Computed values

When hexagonal Ti5Ge3 (P6_3/mcm, #193) is calculated with r2SCAN, the theoretical density is 5.92 g/cm^3, the energy above the lowest-energy combination of other phases is -44 meV per atom, the cohesion energy is 5.13 eV atom⁻¹ and the N(EF) is 0.55 per eV per atom.